According to PBEsol, Na<sub>2</sub>AgI<sub>3</sub> (space group P-3m1) has a volume of the unit cell (6 atoms) of 183.7 Å³. At the r2SCAN level, NiSnO<sub>3</sub> (space group R-3) shows a volume of the unit cell (hexagonal axes, Z = 6) of 333.8 Å³. At the MACE-MPA-0 (machine-learned potential) level, Cu<sub>2</sub>CdSiS<sub>2</sub>Te<sub>2</sub> (space group C2) shows a volume of the unit cell of 385.3 Å³, a number of formula units Z of 2 and a volume per atom of 24.08 Å³. At the r2SCAN level, La<sub>2</sub>OTe<sub>2</sub> (space group Pnma) shows a volume of the unit cell of 603.0 Å³, a number of atoms in the cell of 20 and a volume per atom of 30.15 Å³.